r²SCAN gives ordered Sr0.2Ca0.8O in C2/m (T = 600 K) a lattice thermal conductivity (k_L) of 3.8 W/m-K, a k_L (no isotope scattering) of 3.8 W/m-K, a phonon thermal conductivity κ_ph in grains of size 100 nm of 3.0 W/m-K, a lattice thermal diffusivity α_L of 1.4 mm²/s, a constant-volume heat capacity of 2.75 MJ/(m³ K) and a specific-heat-weighted anharmonic phonon linewidth in percent of frequency of 5.0.
r²SCAN+rVV10 predicts that the (110) surface of Ga2SnTe in I-42d has a VBM depth below vacuum of 4.6 eV.
GAM gives Sc6N3SO2 in C2/m an average DOS within approximately ±0.4 eV of the Fermi level of 0.305 states/eV per atom and an energy relative to the composition-weighted average of Sc2NO and Sc2NS in their R-3m forms of 63.88 meV/atom.
r²SCAN gives Mg2ScHf3N6 in C2/m a real part of the relative permittivity at 633 nm of 3.1 and an imaginary part of the dielectric constant at a wavelength of 633 nm of 0.39.